First-principles data

CsPdI3 [C2/m, monoclinic]
functional: DD-r2SCANH
calculated Eg: 3.07 eV

PtNi [R-3m, rhombohedral]
functional: GGA-PBEsol
lowest optical-branch frequency at the BZ center (negative for an imaginary mode): 134.8 cm-1